Simulation summary

LDA predicts that BiGaN2 in P-4m2 has a unit-cell volume of 61.46 Å³, a number of formula units Z of 1 and a volume per atom of 15.36 Å³. PBEsol gives Ni2Fe3Si3 in P63/mcm, no. 193 a unit-cell volume (Z = 2) of 175.4 Å³. r²SCAN+rVV10 gives Ta5MoAu2 in P-4m2 a unit-cell volume (8 atoms) of 137.5 Å³. PBE+D3(BJ) predicts that ordered W0.5Mo0.5Se2 in P21/m, no. 11 has a unit-cell volume of 242.5 Å³ and a number of atoms in the cell of 12.